ordered HgTe₀.₂₅Se₀.₂₅S₀.₅ (I4̄2m) | r2SCAN+rVV10 | pressure coefficient of the highest-frequency mode 8.4 cm-1/GPa | mode gamma of the highest-energy phonon 1.80 | lowest Grüneisen parameter among modes from 50 cm-1 upward 1.2 | bulk modulus B 54 GPa
Ta₂N (P3̄1m) | r2SCAN | pressure coefficient of the highest-frequency mode 3.8 cm-1/GPa | mode gamma of the highest-energy phonon 1.84 | lowest Grüneisen parameter among modes from 50 cm-1 upward 1.2 | bulk modulus B 301 GPa [measured: Ta2N (phase not stated): bulk modulus = 360 GPa]